DFT results

| compound | space group | system | theory | cutoff frequency for 50% of the phonon heat transport in 100 nm grains [1/cm] | cutoff frequency for 90% of the phonon heat transport in 100 nm grains [1/cm] |
|---|---|---|---|---|---|
| strontium silver vanadium oxide SrAg2V4O12 | P4/nbm, tetragonal | T = 300 K | r2SCAN meta-GGA | 52 | 250 |
| Sc3BO6 | Cmc2_1, orthorhombic | T = 600 K | r2SCAN meta-GGA | 104 | 453 |
| spinel Ho2CdS4 | - | T = 300 K | r2SCAN+rVV10 | 46 | 120 |
| MnAlCrO4 spinel | Imma, orthorhombic | T = 300 K | r2SCAN+U | 125 | 319 |
| zinc cobalt palladium oxide ZnCoPdO4 | Imma, orthorhombic | T = 600 K | r2SCAN+U | 83 | 233 |
| gallium chromium titanium selenide GaCr3TiSe8 | R3m, rhombohedral | T = 300 K | r2SCAN meta-GGA | 53 | 108 |
| cubic BaSnO3 | Pm-3m, cubic | T = 300 K | r2SCAN meta-GGA | 140 | 293 |
| Zn3SeS2 | Cc | at 600 K | r2SCAN meta-GGA | 56 | 122 |
| layered LiRhO2 | R-3m, rhombohedral | T = 300 K | r2SCAN meta-GGA | 139 | 427 |
| lanthanum silver oxide LaAg2O4 | C2/c, monoclinic | T = 300 K | r2SCAN meta-GGA | 72 | 156 |
| Y4N2S3 | C2/m, monoclinic | T = 300 K | r2SCAN meta-GGA | 89 | 192 |
| ordered Cd0.5Zn0.5Te0.75Se0.25 | C2, monoclinic | T = 300 K | r2SCAN+rVV10 | 38 | 96 |
| CuGePS | R3m, rhombohedral | T = 600 K | r2SCAN meta-GGA | 75 | 134 |
| CeCuH4 | Ama2 | at 300 K | r2SCAN meta-GGA | 81 | 132 |
| NdS2 | P21/c | at 300 K | r2SCAN meta-GGA | 68 | 148 |
| barium erbium copper selenide BaErCuSe3 | Cmcm, orthorhombic | T = 600 K | r2SCAN+rVV10 | 46 | 109 |
| CeOCl | P4/nmm, tetragonal | T = 600 K | r2SCAN+U | 90 | 370 |
| iridarsenite (IrAs2) | - | T = 600 K | r2SCAN meta-GGA | 91 | 161 |
| nickel silicide NiSi | Pmmn, orthorhombic | T = 300 K | r2SCAN meta-GGA | 121 | 208 |
| La2NTeF | I-4m2, tetragonal | T = 600 K | r2SCAN meta-GGA | 64 | 329 |
| CoU2O6 | P321 | at 600 K | r2SCAN+U | 51 | 136 |
| indium sulfide In2S3 | P6_1, hexagonal | T = 600 K | r2SCAN+rVV10 | 28 | 73 |
| calcium molybdenum nitride Ca3MoN4 | Pmn2_1, orthorhombic | T = 600 K | r2SCAN meta-GGA | 84 | 199 |
| Bi2W3O10(TeO3)2 | C2/c, monoclinic | T = 300 K | r2SCAN meta-GGA | 52 | 360 |
| Ba2CaSeO6 | Fm-3m, cubic | T = 300 K | r2SCAN meta-GGA | 93 | 278 |
| Sr2YRuO6 | P21/c | at 300 K | r2SCAN meta-GGA | 69 | 218 |
| SrGe2O5 | P-1 | at 300 K | r2SCAN meta-GGA | 87 | 312 |
| SbTeI | C2/m, monoclinic | T = 600 K | r2SCAN+rVV10 | 33 | 123 |
| AgAlSiTe4 | I-4, tetragonal | T = 600 K | r2SCAN+rVV10 | 31 | 80 |
| PdTiO4 | Cmmm | at 600 K | r2SCAN meta-GGA | 145 | 332 |
| InHfSbO6 | P-31c, trigonal | T = 600 K | r2SCAN meta-GGA | 77 | 289 |
| Al3Te3I | Pnma, orthorhombic | T = 600 K | r2SCAN+rVV10 | 52 | 98 |